Computed values

With DFT (r2SCAN), we obtain for Bi2 Fe4 O9 in R-3c a volume of the unit cell (hexagonal axes) of 1098 Å³, a number of atoms in the cell of 90 and a volume per atom of 12.20 Å³.
With DFT (PBEsol), we obtain for Ge1 Hf1 O8 Si2 in Cmmm a volume of the conventional unit cell of 225.5 Å³, a number of atoms in the cell of 24 and a volume per atom of 9.397 Å³.
Calculations on Nb1 Rb1 S3 in Cmc2_1 with DFT (PBEsol) yield a conventional cell volume of 508.6 Å³, a number of formula units Z of 4 and a volume per atom of 25.43 Å³.
With BLYP, we obtain for double perovskite Ca2InNbO6 a unit-cell volume of 263.4 Å³, a number of formula units Z of 2 and a volume per atom of 13.17 Å³.
Calculations on Dy3InN in Pm-3m with DFT (r2SCAN) yield a conventional cell volume of 110.0 Å³ and a number of formula units Z of 1.
Calculations on ordered Sn0.25Si0.5Ge0.25O2 in P1 with DFT (PBEsol) yield a unit cell volume of 185.4 Å³ and a number of atoms in the cell of 12.
With hybrid DFT (HSE06), we obtain for Ge1 O6 Si2 in C2/c a volume of the unit cell of 534.8 Å³ and a number of atoms in the cell of 36.
With hybrid DFT (HSE06), we obtain for Ca4 Ga2 Ni3 Pt1 in Cm a unit cell volume of 403.4 Å³, a number of atoms in the cell of 20 and a volume per atom of 20.17 Å³.
With DFT (r2SCAN), we obtain for B2 N2 U3 in P-6m2 a conventional cell volume of 93.52 Å³ and a number of atoms in the cell of 7.
Calculations on N5 Ta2 W3 in P-6m2 with DFT (PBE) yield a unit cell volume of 106.0 Å³, a number of atoms in the cell of 10 and a volume per atom of 10.60 Å³.
Calculations on ordered Sn0.25Si0.75 in P-4m2 with GFN1-xTB (tight binding) yield a volume of the unit cell of 96.44 Å³ and a number of atoms in the cell of 4.
Calculations on Mg5 Y1 in P4/mmm with hybrid DFT (HSE06) yield a cell volume (Z = 1) of 146.2 Å³.
With DFT (PBEsol), we obtain for As2 Cd1 Sn1 in P-4m2 a conventional cell volume (Z = 1) of 112.0 Å³ and a volume per atom of 28.01 Å³.
With DFT-LDA, we obtain for NbAs in I41md a volume of the unit cell of 135.1 Å³ and a number of formula units Z of 4.
With r2SCAN+U, we obtain for Mg1 O3 V1 in Cmcm a volume of the conventional unit cell of 277.8 Å³ and a number of formula units Z of 4.
Calculations on As1 Au5 Cu1 in P4/mmm with DFT (PBEsol) yield a cell volume V of 121.9 Å³ and a number of atoms in the cell of 7.
Calculations on NaZnSeH in R-3m with optB86b-vdW yield a volume of the conventional unit cell (hexagonal axes) of 440.4 Å³ and a number of atoms in the cell of 24.
Calculations on Ag2 Mg1 S6 Se2 Sn3 in R-3m with DFT (r2SCAN) yield a unit cell volume (hexagonal axes) of 961.4 Å³, a number of formula units Z of 3 and a volume per atom of 22.89 Å³.
With DFT (PBEsol), we obtain for RuRh3Ga4 in P4/mmm a cell volume V of 107.1 Å³ and a number of formula units Z of 1.
Calculations on Mo2 Ta3 W1 in Amm2 with DFT (r2SCAN) yield a conventional cell volume (Z = 2) of 201.0 Å³ and a volume per atom of 16.75 Å³.
Calculations on Bi6 O12 Ru1 in P-1 with DFT (r2SCAN) yield a volume of the conventional unit cell of 284.8 Å³ and a number of atoms in the cell of 19.
Calculations on Pb2ZrNbO6 in Pmm2 with SevenNet-l3i5 (machine-learned potential) yield a conventional cell volume of 146.1 Å³ and a number of atoms in the cell of 10.
With DFT (r2SCAN), we obtain for Be1 Ca2 Pd6 in Fm-3m a unit-cell volume of 590.4 Å³ and a number of atoms in the cell of 36.
Calculations on zinc blende HgTe with r2SCAN+rVV10 yield a volume of the conventional unit cell (Z = 4) of 278.3 Å³.
Calculations on ordered ZrGe0.5Si0.5S4 in Pmmm with DFT (PBEsol) yield a conventional cell volume (12 atoms) of 247.8 Å³.
With DFT (PBEsol), we obtain for Ba5 Bi2 O1 Te1 in P4/mmm a volume of the unit cell (9 atoms) of 341.1 Å³.
Calculations on Pt3 Sn2 Sr1 in P6/mmm with optB88-vdW yield a unit cell volume of 131.5 Å³ and a number of atoms in the cell of 6.
Calculations on Ag2 Ge1 Mg1 Se4 in I-4 with DFT (r2SCAN) yield a conventional cell volume (Z = 2) of 413.4 Å³.
Calculations on B2 Ca1 O4 in Cccm with DFT (r2SCAN) yield a volume of the unit cell (Z = 4) of 270.5 Å³ and a volume per atom of 9.661 Å³.
With DFT (r2SCAN), we obtain for Al1 Si3 W2 in P4mm a unit cell volume (Z = 1) of 82.92 Å³.
Calculations on Mo1 Ru4 Y3 in P4/mmm with TM yield a volume of the conventional unit cell of 144.3 Å³ and a number of atoms in the cell of 8.
Calculations on PbPo2 in I4/mcm with r2SCAN+rVV10 yield a cell volume (12 atoms) of 425.9 Å³.